Computed values

ScAgCuIn [F-43m] by PET-MAD-S 1.6 (machine-learned potential) → unit cell volume 283.6 Å³, number of formula units Z 4
K₃NaCr₂O₈ [P-3m1] by PET-OMat-S (machine-learned potential) → unit cell volume (14 atoms) 233.8 Å³
Ag₄AlInGa₂S₈ [C2/m] by PET-OMAD-S (machine-learned potential) → unit cell volume 663.6 Å³, number of formula units Z 2
Mg2CdZnTe4 [P-42m] by SevenNet-0 (machine-learned potential) → unit cell volume 268.8 Å³, number of atoms in the cell 8
Pb₂Sn₂Se₃S [I4/mmm] by PBE → unit cell volume (16 atoms) 452.6 Å³
Hf2NiC [Cmcm] by PBEsol → unit cell volume (Z = 4) 226.0 Å³, volume per atom 14.12 Å³
NaAg₂AlCl₆ [R3] by HSE06 → unit cell volume (hexagonal axes) 690.3 Å³, number of atoms in the cell 30
FeAg24Sn7 [Imm2] by LDA → unit cell volume 1101 Å³, number of formula units Z 2
TaW [Cmme] by PBEsol → unit cell volume (8 atoms) 132.6 Å³, volume per atom 16.57 Å³
α-quartz SiO₂ [P3₂21] by MACE-MPA-0 (machine-learned potential) → unit cell volume 120.4 Å³, number of atoms in the cell 9
NaCu₃Te₂ [R-3m] by r2SCAN → unit cell volume (hexagonal axes, 18 atoms) 371.2 Å³
Sc2GaAl2N5 [F222] by PBEsol (remark: doubtful: it relaxed to a cell whose proportions differ from the given one's by over 8%) → unit cell volume 483.3 Å³, number of formula units Z 4
TaB₃ [C2/m] by r2SCAN → unit cell volume 137.1 Å³, number of formula units Z 4, volume per atom 8.570 Å³
Ta₅Ru₆Cu [Immm] by PBEsol → unit cell volume 359.5 Å³, number of atoms in the cell 24
Cu₃Mn₄IrO₁₂ [R-3] by r2SCAN → unit cell volume (hexagonal axes, Z = 3) 567.0 Å³
Ac3Bi2Sb [P-3m1] by r2SCAN → unit cell volume 243.2 Å³, number of atoms in the cell 6, volume per atom 40.53 Å³
HfVO₄ [Cmmm] by PBEsol → unit cell volume 132.5 Å³, number of atoms in the cell 12, volume per atom 11.04 Å³
KLaZr₂O₆ [I-42m] by PBE → unit cell volume (20 atoms) 282.9 Å³
Zr4LiCu [Cmmm] by HSE06 → unit cell volume 239.6 Å³, number of atoms in the cell 12
rhombohedral LaOF by PBEsol → unit cell volume (hexagonal axes, 18 atoms) 279.3 Å³
ScGaCO [P6₃mc] by LDA → unit cell volume 93.20 Å³, number of atoms in the cell 8
TiGeRuO₆ [C222₁] by r2SCAN → unit cell volume (36 atoms) 392.8 Å³
Rh₂TiSn [I4/mmm] by RPBE → unit cell volume (Z = 2) 129.5 Å³, volume per atom 16.19 Å³
BaSr2CuF8 [P-1] by r²SCAN+U → unit cell volume 195.4 Å³, number of atoms in the cell 12, volume per atom 16.28 Å³